Computed values

ordered Cd₀.₅Zn₀.₅Se (Pmn2₁); r2SCAN + spin-orbit coupling; intrinsic S at T = 900 K (DOS scattering model): -727 μV K⁻¹
ZnNiHfMg (F4̄3m), cadmium replacing magnesium, 1 in 8; BEEF-vdW; ΔE_sub: 0.36 eV